Simulation summary

Task: estimate the r²SCAN result for the crystalline CrPd–a-Al2O3 interface, with 7 O/nm² at the interface (remark: a learned potential made the glass; this method failed its lab check).
Answer: effective work function 5.620 eV

Q: What does r²SCAN give for crystalline MoZrC2 on amorphous HfO2 (remark: a learned potential made the glass; this method failed its lab check)?
A: The effective work function is 4.261 eV.

Q: What does r²SCAN give for the largely disordered HfPt–a-ZrO2 interface, with 7 O/nm² at the interface (remark: a learned potential made the glass; this method failed its lab check)?
A: The effective work function is 3.772 eV.

Task: estimate the r²SCAN result for the crystalline Zr3TaN4–a-HfO2 interface, with 7 O/nm² at the interface (remark: a learned potential made the glass; this method failed its lab check).
Answer: effective work function 4.188 eV

Q: What does r²SCAN give for the Ga3Ru–a-Al2O3 interface (remark: a learned potential made the glass; this method failed a lab check: effective work function on HfO₂)?
A: The effective work function is 3.762 eV.

Q: What does r²SCAN give for the crystalline Hf3ScC4–a-HfSiO4 interface, with 4.5 O/nm² at the interface (remark: a learned potential made the glass; this method failed its lab check)?
A: The effective work function is 3.793 eV.

Q: What does r²SCAN give for the Ni3Nb–a-SiO2 interface (remark: a learned potential made the glass)?
A: The effective work function is 4.21 eV, the work function Φ of the detached electrode is 4.42 eV and the unrelaxed W_ad is 0.763 J/m^2.

Task: estimate the r²SCAN result for the crystalline Nb3Hf–a-Al2O3 interface, with 2 O/nm² at the interface (remark: a learned potential made the glass; this method failed its lab check).
Answer: effective work function 3.961 eV

Task: estimate the r²SCAN result for the crystalline Zr3HfN4–a-HfO2 interface, with 4.5 O/nm² at the interface (remark: a learned potential made the glass; this method failed its lab check).
Answer: effective work function 4.119 eV

Task: estimate the r²SCAN result for IrTl on amorphous HfO2 (remark: a learned potential made the glass; this method failed a lab check: effective work function on HfO₂).
Answer: effective work function 4.05 eV

Q: What does r²SCAN give for the crystalline Zr3HfC4–a-ZrO2 interface, with 2 O/nm² at the interface (remark: a learned potential made the glass; this method failed its lab check)?
A: The effective work function is 3.684 eV.

Q: What does r²SCAN give for the crystalline Hf3AlN4–a-HfSiO4 interface, with 2 O/nm² at the interface (remark: a learned potential made the glass; this method failed its lab check)?
A: The effective work function is 3.785 eV.

Task: estimate the r²SCAN result for the crystalline NbTiN2–a-ZrO2 interface, with 2 O/nm² at the interface (remark: a learned potential made the glass; this method failed its lab check).
Answer: effective work function 4.247 eV

Q: What does r²SCAN give for Ag3Al on amorphous HfSiO4 (remark: a learned potential made the glass; this method failed a lab check: effective work function on HfO₂)?
A: The effective work function is 4.126 eV.

Task: estimate the r²SCAN result for the crystalline Mo3Zr–a-HfO2 interface, with 7 O/nm² at the interface (remark: a learned potential made the glass; this method failed its lab check).
Answer: effective work function 4.109 eV

Q: What does r²SCAN give for the MoOs–a-Al2O3 interface (remark: a learned potential made the glass; this method failed a lab check: effective work function on HfO₂)?
A: The effective work function is 4.189 eV.

Task: estimate the r²SCAN result for the Mn3Lu–a-Al2O3 interface (remark: a learned potential made the glass; this method failed a lab check: effective work function on HfO₂).
Answer: effective work function 3.585 eV

Task: estimate the r²SCAN result for the Sr3Ru–a-HfO2 interface (remark: a learned potential made the glass; this method failed a lab check: effective work function on HfO₂).
Answer: effective work function 3.211 eV

Task: estimate the r²SCAN result for the Bi3Hf–a-SiO2 interface (remark: a learned potential made the glass).
Answer: effective work function 4.135 eV, work function Φ of the detached electrode 4.193 eV and unrelaxed W_ad 0.032 J/m^2

Task: estimate the r²SCAN result for the CuZr–a-HfO2 interface (remark: a learned potential made the glass; this method failed a lab check: effective work function on HfO₂).
Answer: effective work function 3.563 eV

Task: estimate the r²SCAN result for the Zr3Hf–a-Al2O3 interface (remark: a learned potential made the glass; this method failed a lab check: effective work function on HfO₂).
Answer: effective work function 3.727 eV

Q: What does r²SCAN give for the ScSi–a-Al2O3 interface (remark: a learned potential made the glass; this method failed a lab check: effective work function on HfO₂)?
A: The effective work function is 3.53 eV.

Task: estimate the r²SCAN result for the crystalline NbTaC2–a-ZrO2 interface (remark: a learned potential made the glass; this method failed its lab check).
Answer: effective work function 3.940 eV

Task: estimate the r²SCAN result for the crystalline Hf3TiC4–a-Al2O3 interface (remark: a learned potential made the glass; this method failed its lab check).
Answer: effective work function 4.681 eV